Simulation summary

Compound & Space group & Method & Result \\
\hline
tetragonal HfSrO$_{3}$ & P4/mbm & r2SCAN & cell volume (10 atoms) 137.1 Å³ \\
hexagonal AlMnBa$_{2}$N$_{3}$ & P6$_{3}$mc & r2SCAN & unit cell volume 284.5 Å³; number of formula units Z 2; volume per atom 20.32 Å³ \\
rhombohedral Bi$_{2}$Pd$_{3}$S$_{2}$ & R$\bar{3}$m & PBEsol & unit cell volume (hexagonal axes, 21 atoms) 424.3 Å³; volume per atom 20.21 Å³ \\
tetragonal La$_{2}$CuSiAl$_{6}$ & P4mm & WC & unit cell volume (Z = 1) 195.0 Å³; volume per atom 19.50 Å³ \\